Simulation summary

crystal  space group  case  functional  result
Li7TaO6  #146  point defect Co_Li (site 1 of 3), 1 in 14  HISS  theoretical energy of the lowest unoccupied state relative to the highest occupied state 3.438 eV; total magnetization of the cell 2 μ_B; maximum local spin moment 1.909 μ_B
Sc3GaTe2  #12  -  r²SCAN  elastic modulus c44 49.5 GPa; elastic modulus c55 48.8 GPa; elastic modulus c66 37.0 GPa; elastic modulus c15 -14.5 GPa; elastic modulus c25 15.5 GPa; elastic modulus c35 -0.3 GPa